DFT results

Task: estimate the r2SCAN+rVV10 result for C13H20BrNO4 (space group P-1).
Answer: average C Bader charge 0.38 e, average H Bader charge 0.07 e, average O Bader charge -1.20 e, average N Bader charge -1.25 e and average Br Bader charge -0.21 e

Q: What does DFT-r2SCAN give for Sc6ZrIn3 (space group P2_1/m)?
A: The Sc 3d contribution to N(EF) in states per eV per Sc atom is 0.96, the Zr 4d contribution to N(EF) in states per eV per Zr atom is 0.90, the In 5s contribution to N(EF) in states per eV per In atom is 0.018 and the In 5p contribution to N(EF) in states per eV per In atom is 0.27.

Q: What does r2SCAN+rVV10 give for Sr5PtBi3 (space group P63/mcm) (remark: the magnetic order is undecided)?
A: The magnetic moment per atom is 0.03 μB/atom.

Task: estimate the r2SCAN+rVV10 with dielectric-dependent hybrid r2SCAN band edges result for the tetragonal ZnGeAs2 (110)/tetragonal CuGaSe2 (110) heterointerface (remark: not checked against measurements).
Answer: hole barrier from ZnGeAs2 into CuGaSe2 0.35 eV and electron barrier from CuGaSe2 into ZnGeAs2 0.01 eV

Q: What does r2SCAN+rVV10 give for RbKBe2Cl6 (space group C2/c)?
A: The mh* (∥ b) is 2.4 m0, the hole effective mass along a direction 8° from [101] is 4.4 m0 and the hole effective mass along a direction 17° from [10−1] is 32 m0.

Task: estimate the DFT-r2SCAN result for ZrPt7 (space group I4/mmm).
Answer: absorption cross section per unit volume of a small sphere in water from 400 to 700 nm 13 μm²/μm³ and absorption cross section per unit volume of a small sphere in water from 700 to 1350 nm 3.1 μm²/μm³

Q: What does r2SCAN+DMFT at 600 K with a fixed double counting give for LaTh2Mn3C6 (space group Amm2) (double counting: fixed, bands: r2scan, kelvin: 600)?
A: The share of the density of states projected onto magnetic ions at the poorer gap edge in dynamical mean-field theory (0 if there is no gap or a wide band sets it) is 0.00 %.

Task: estimate the r2SCAN+rVV10 result for TiP2Se6 (space group Fdd2).
Answer: average Ti Bader charge 1.74 e, average P Bader charge 0.42 e and average Se Bader charge -0.43 e

Q: What does r2SCAN+rVV10 give for La3SbTe2 (space group P-3m1)?
A: The bulk modulus is 60 GPa.

Task: estimate the r2SCAN+U+rVV10 result for CuAl2(SeO3)4 (space group P2_1/c).
Answer: average Cu Bader charge 1.29 e, average Al Bader charge 2.60 e, average Se Bader charge 2.11 e and average O Bader charge -1.25 e

Q: What does DFT-r2SCAN give for NiGaF6 (space group R-3)?
A: The cell parameter a is 4.910 Å, the length of lattice vector c is 13.06 Å, the theoretical density is 4.427 g/cc and the average nearest-neighbor distance is 1.892 Å.

Task: estimate the PBEsol+D3(BJ) result for Rb2AgAlI6 (space group Fm-3m).
Answer: atomic volume 36.1 Å^3/atom